r2SCAN+SOC run on W6Mo in Fmmm, orthorhombic finished: unit cell volume = 444.8 Å³, number of formula units Z = 4
DFT-PBEsol run on WMo3 in P2/m finished: unit cell volume = 61.77 Å³, number of atoms in the cell = 4, volume per atom = 15.44 Å³
DFT (r2SCAN) run on CuYSe2 in P3m1 finished: unit cell volume (4 atoms) = 108.7 Å³
r2SCAN+rVV10 run on CsAs in P21/c finished: unit cell volume (Z = 8) = 596.8 Å³